Computed values

| Compound | Symmetry | System | Method | Remark | Result |
|---|---|---|---|---|---|
| pertechnetyl fluoride | P2_1/c | hole-type charge carriers | HSE06 + spin-orbit coupling | The holes are so heavy that they may hop rather than move in bands, which the calculation assumes | S at carrier concentration 1e+18 cm⁻³ and T = 300 K 749 uV/K; S at carrier concentration 1e+19 cm⁻³ and T = 300 K 551 uV/K; S at carrier concentration 1e+20 cm⁻³ and T = 300 K 354 uV/K; S at carrier concentration 1e+21 cm⁻³ and T = 300 K 170 uV/K |
| Mg2V2O7 | C2/c | electrons | r2SCAN + spin-orbit coupling | - | S at carrier concentration 1e+18 cm⁻³ and T = 300 K -728 uV/K; S at carrier concentration 1e+19 cm⁻³ and T = 300 K -530 uV/K; S at carrier concentration 1e+20 cm⁻³ and T = 300 K -331 uV/K; S at carrier concentration 1e+21 cm⁻³ and T = 300 K -136 uV/K |
| magnesium orthovanadate | Cmce | electrons as charge carriers | HSE06 + spin-orbit coupling | The electrons are so heavy that they may hop rather than move in bands, which the calculation assumes | S at carrier concentration 1e+18 cm⁻³ and T = 300 K -741 uV/K; S at carrier concentration 1e+19 cm⁻³ and T = 300 K -543 uV/K; S at carrier concentration 1e+20 cm⁻³ and T = 300 K -345 uV/K; S at carrier concentration 1e+21 cm⁻³ and T = 300 K -157 uV/K |
| Cu2KNbS4 | Ama2 | hole-type charge carriers | r2SCAN + spin-orbit coupling | - | S at carrier concentration 1e+18 cm⁻³ and T = 300 K 647 uV/K; S at carrier concentration 1e+19 cm⁻³ and T = 300 K 450 uV/K; S at carrier concentration 1e+20 cm⁻³ and T = 300 K 261 uV/K; S at carrier concentration 1e+21 cm⁻³ and T = 300 K 96 uV/K |
| orthorhombic La2O5Ti | - | hole-type charge carriers | HSE06 + spin-orbit coupling | - | S at carrier concentration 1e+18 cm⁻³ and T = 300 K 712 uV/K; S at carrier concentration 1e+19 cm⁻³ and T = 300 K 513 uV/K; S at carrier concentration 1e+20 cm⁻³ and T = 300 K 315 uV/K; S at carrier concentration 1e+21 cm⁻³ and T = 300 K 118 uV/K |
| ordered MgSe0.75S0.25 | Pmn2_1 | electrons as charge carriers | HSE06 + spin-orbit coupling | - | S at carrier concentration 1e+18 cm⁻³ and T = 300 K -302 uV/K; S at carrier concentration 1e+20 cm⁻³ and T = 300 K -33 uV/K |
| Ca2Ge7O16 | P-4b2 | electrons as charge carriers | r2SCAN + spin-orbit coupling | - | S at carrier concentration 1e+18 cm⁻³ and T = 300 K -371 uV/K; S at carrier concentration 1e+19 cm⁻³ and T = 300 K -184 uV/K; S at carrier concentration 1e+20 cm⁻³ and T = 300 K -55 uV/K |
| GeTe2 | I-42d | holes | r2SCAN + spin-orbit coupling | The undoped crystal's own electrons and holes change the coefficient by 10 μV/K or more up to 10¹⁹ per cm³ at 600 K and up to 10²⁰ at 900 K, and the second set's often at heavier doping and lower temperature too. Those values, of which some even have their sign reversed, hang on the gap, and on giving electrons and holes the same relaxation time. r2SCAN usually makes a gap too narrow. HSE06 gives these bands a gap of 0.61 eV | S at carrier concentration 1e+18 cm⁻³ and T = 300 K 369 uV/K; S at carrier concentration 1e+19 cm⁻³ and T = 300 K 196 uV/K; S at carrier concentration 1e+20 cm⁻³ and T = 300 K 89 uV/K; S at carrier concentration 1e+21 cm⁻³ and T = 300 K 45 uV/K |